Calculated properties

r2SCAN+rVV10 shifted to the HSE06 gap predicts that Li3PaSn2Te6 (C2/m) has a RI (λ = 589 nm, ⊥ ab plane) of 3.40, a refractive index along the a axis at 589 nm of 4.03 and a refractive index n_b at 589 nm of 4.06.